Computed values

crystal	functional	remark	result
tetragonal Cu2ZnSiTe4 (001) grown on orthorhombic CaNb2O4 (100)	r²SCAN+rVV10 with HSE06 band edges	-	hole barrier from the film into the substrate -0.03 eV; electron barrier from the substrate into the film -1.24 eV
zircon-type TaBO4 (110) grown on monoclinic La2Si2O7 (001)	r²SCAN+rVV10 with HSE06 band edges	-	hole barrier from the film into the substrate -1.03 eV; electron barrier from the substrate into the film -2.68 eV
Pm-3m LaAlO3(110) on F-43m TaRuSb(110)	r²SCAN+rVV10 with HSE06 band edges	-	hole barrier from the film into the substrate -3.30 eV; electron barrier from the substrate into the film 0.318 eV
hexagonal GaN (11-20) grown on trigonal CaSb2O6 (10-12)	r²SCAN+rVV10 with HSE06 band edges	-	hole barrier from the film into the substrate 2.82 eV; electron barrier from the substrate into the film 1.21 eV
orthorhombic SrSnO3 (010) grown on double perovskite Ca3WO6 (001)	r²SCAN+rVV10 with HSE06 band edges	-	hole barrier from the film into the substrate 0.14 eV; electron barrier from the substrate into the film -0.91 eV
Fm-3m Rb2Se(111) on R-3c Al6Ge5(10-11)	r²SCAN+rVV10 with HSE06 band edges	-	hole barrier from the film into the substrate -2.19 eV; electron barrier from the substrate into the film -0.369 eV
cubic Sc2O3 (100) grown on P-AuBr (001)	r²SCAN+rVV10 with HSE06 band edges	-	hole barrier from the film into the substrate -2.29 eV; electron barrier from the substrate into the film 0.892 eV
tetragonal CuInS2 (110) grown on tetragonal AlInP2 (100) [zincblende (110)]	r²SCAN+rVV10	not checked against measurements	hole barrier from the film into the substrate 0.35 eV; electron barrier from the substrate into the film -1.10 eV
trigonal BaMg2As2 (0001) grown on cubic ZnS (110)	r²SCAN+rVV10 with HSE06 band edges	-	hole barrier from the film into the substrate 1.28 eV; electron barrier from the substrate into the film -0.551 eV
orthorhombic CaSnO3 (100) grown on SiC (110) [F-43m]	r²SCAN+rVV10 with HSE06 band edges	-	hole barrier from the film into the substrate -2.41 eV; electron barrier from the substrate into the film -0.423 eV
rhombohedral NaYS2 (0001) grown on triclinic In4Sn3O12 (001)	r²SCAN+rVV10 with HSE06 band edges	-	hole barrier from the film into the substrate 1.83 eV; electron barrier from the substrate into the film 2.23 eV
F-43m ZnS(110) on F-43m SiGe(110), fit 2	r²SCAN+rVV10 with HSE06 band edges	this method missed its lab check	hole barrier from the film into the substrate -2.09 eV